Calculated properties

## CoPd2Te2 (space group Ibam)
DFT (r2SCAN) results
bulk elastic modulus: 99 GPa

## Ag<sub>2</sub>ZnSiO<sub>4</sub> (space group Pc)
DFT (r2SCAN) results
bulk elastic modulus: 113 GPa

## strontium titanium ruthenium oxide Sr<sub>3</sub>TiRuO<sub>7</sub> (space group I4mm)
DFT (r2SCAN) results
bulk elastic modulus: 158 GPa

## Ti-Ni-Al compound TiNi<sub>6</sub>Al<sub>5</sub> (space group Immm)
DFT (r2SCAN) results
bulk elastic modulus: 176 GPa